First-principles data

compound	symmetry	system	experiment	method	bulk modulus B [GPa]
diamond (carbon)	-	P = 4 GPa	C (diamond, Fd-3m) at ambient pressure: bulk modulus = 442 GPa	GGA-PBEsol	465
GaBP2	P-4m2	-	-	PET-OMAD-S (machine-learned potential)	115
YRe2	Fd-3m	-	-	r²SCAN	213
3C-silver	-	-	bulk modulus = 100 GPa (fcc, commercial purity)	GGA-PBE	91
Rb	Im-3m	-	bulk modulus = 2.5 GPa (bcc)	DFT-LDA	4
alpha-chromium	-	P = 8 GPa	Cr (Im-3m) at ambient pressure: bulk modulus = 160.3 GPa (293 K)	GGA-PBE	292
Ti-Ag-Au compound TiAg<sub>2</sub>Au	P4/nmm	-	-	r²SCAN	124
antifluorite lithium selenide	-	P = 6 GPa	-	GGA-PBEsol	58